Formula; Symmetry; Theory; Remark; Result
Na2Mg2Si2O7; P-31m; r²SCAN; -; volume of the conventional unit cell (Z = 1) 138.8 Å³
BiSb3STe5; Cm, #8; PBE+D3(BJ); -; "volume of the conventional unit cell 609.7 Å³; number of formula units Z 2"
potassium sodium gold oxide KNa2AuO2; Pnnm, #58; LDA; -; "volume of the conventional unit cell (12 atoms) 201.8 Å³; volume per atom 16.82 Å³"
IrNiCu5 intermetallic; Cm, #8; HISS; -; "volume of the conventional unit cell 168.2 Å³; number of atoms in the cell 14"
CuS2TaO7; Cmcm, #63; r2SCAN+D3(BJ); -; "volume of the conventional unit cell (Z = 4) 565.2 Å³; volume per atom 12.85 Å³"
Cd3Zn2S3Te2; P1, #1; Stillinger-Weber (force field); -; "volume of the conventional unit cell 259.5 Å³; number of formula units Z 1"
Hf3C2N; P-3m1, #164; HSE06; -; "volume of the conventional unit cell 73.28 Å³; number of formula units Z 1"
LiGa2V3O8; R-3m; HSE06; -; volume of the conventional unit cell (hexagonal axes, Z = 3) 423.8 Å³
Pd3PtSe8; R-3; MACE-MPA-0 (machine-learned potential); -; volume of the conventional unit cell (hexagonal axes, Z = 3) 730.1 Å³
tungsten nitride W3N5; C2/m, #12; r²SCAN; -; volume of the conventional unit cell (32 atoms) 361.6 Å³
AsInS2; R3m, #160; PET-OMAD-S (machine-learned potential); doubtful: it relaxed to a cell whose proportions differ from the given one's by over 8%; volume of the conventional unit cell (hexagonal axes, Z = 3) 255.1 Å³
hafnium sulfide HfS2; I4/m, #87; r²SCAN; -; "volume of the conventional unit cell 631.6 Å³; number of formula units Z 8; volume per atom 26.32 Å³"